## SrCaCdS₃ [#15], on the lattice of SrCaMgS3
r²SCAN results
lowest zone-center optical phonon frequency (negative if imaginary): 37.45 cm⁻¹
ε∞ (isotropic average): 5.365
orientationally averaged refractive index in the long-wavelength limit: 2.316

## TiNbMoIr [F-43m]
HSE06 results
lowest zone-center optical phonon frequency (negative if imaginary): 187.0 cm⁻¹

## SrMoF6 [P312], +0.8% biaxial strain in the (11-20) plane
GGA-PBEsol results
lowest zone-center optical phonon frequency (negative if imaginary): -65.09 cm⁻¹

## Mg2CdO3 [Cmcm]
GGA-PBEsol results
lowest zone-center optical phonon frequency (negative if imaginary): 103.7 cm⁻¹
lattice thermal conductivity at 300 K, averaged over x, y and z: 6.025 W/m-K
mean κ_lat of the monoisotopic crystal at T = 300 K: 6.076 W/m-K

## LaScNi₂ [#38]
MACE-MPA-0 (machine-learned potential) results
lowest zone-center optical phonon frequency (negative if imaginary): 85.56 cm⁻¹

## aluminum orthoniobate [#109]
MACE-MPA-0 (machine-learned potential) results
lowest zone-center optical phonon frequency (negative if imaginary): 114.6 cm⁻¹

## ZnN₆ [#5]
r²SCAN results
lowest zone-center optical phonon frequency (negative if imaginary): 54.88 cm⁻¹
ε∞ (isotropic average): 2.924
orientationally averaged refractive index in the long-wavelength limit: 1.710

## GeSi6C [R3m], +2.4% uniaxial strain along [1-100], other dimensions held
r²SCAN results
lowest zone-center optical phonon frequency (negative if imaginary): 91.79 cm⁻¹

## A15 V₃Ge [#223], -1.5% uniaxial strain along [001]
HSE06 results
lowest zone-center optical phonon frequency (negative if imaginary): 111.9 cm⁻¹

## Ga5As4Sb [I-4]
GGA-PBEsol results
lowest zone-center optical phonon frequency (negative if imaginary): 78.00 cm⁻¹
lattice thermal conductivity at 300 K, averaged over x, y and z: 20.55 W/m-K
κL perpendicular to c at 300 K: 20.55 W/m-K
phonon thermal conductivity along the c-axis at 300 K: 20.53 W/m-K
mean κ_lat of the monoisotopic crystal at T = 300 K: 20.86 W/m-K

## KAuICl [#160]
SevenNet-0 (machine-learned potential) results
lowest zone-center optical phonon frequency (negative if imaginary): 37.83 cm⁻¹

## BaAu₂GeSe₄ [#23]
r²SCAN results
lowest zone-center optical phonon frequency (negative if imaginary): 28.81 cm⁻¹
lattice thermal conductivity at 300 K, averaged over x, y and z: 0.809 W/m-K
mean κ_lat of the monoisotopic crystal at T = 300 K: 0.815 W/m-K

## SnO2 [Pbca], +1% biaxial strain in the (001) plane
SevenNet-l3i5 (machine-learned potential) results
lowest zone-center optical phonon frequency (negative if imaginary): 62.58 cm⁻¹

## NiO₂F₂ [#2]
rVV10 results
lowest zone-center optical phonon frequency (negative if imaginary): 147.1 cm⁻¹

## Sr2Sc2O5 [C2/m]
HISS results
lowest zone-center optical phonon frequency (negative if imaginary): 104.8 cm⁻¹

## Cs5AgO2Te [P4/mmm]
r²SCAN results
lowest zone-center optical phonon frequency (negative if imaginary): 34.16 cm⁻¹
lattice thermal conductivity at 300 K, averaged over x, y and z: 0.552 W/m-K
κL perpendicular to c at 300 K: 0.570 W/m-K
phonon thermal conductivity along the c-axis at 300 K: 0.516 W/m-K
mean κ_lat of the monoisotopic crystal at T = 300 K: 0.552 W/m-K